First-principles data

At the r2SCAN level, Li$_3$CrH$_6$ (C2/m) shows an average nearest-neighbor distance at the 6-coordinate Cr site of 1.705 angstrom.